According to r2SCAN+rVV10 and r2SCAN, ordered MgTe0.8Se0.2 [No. 156] has a mean longitudinal optical phonon energy of 36 meV.
According to r2SCAN, double perovskite La2MgSnO6 has a mean longitudinal optical phonon energy of 62 meV.
According to r2SCAN+rVV10 and r2SCAN, Ba4P3 [No. 55] has a mean longitudinal optical phonon energy of 24 meV.
According to r2SCAN, Ag2Sc2HfS6 [No. 162] has a mean longitudinal optical phonon energy of 33 meV.
At the r2SCAN level, In2O(PO4) [No. 2] shows a mean longitudinal optical phonon energy of 54 meV.
According to r2SCAN, Mg3Si9B36C [No. 160] has a mean longitudinal optical phonon energy of 21 meV.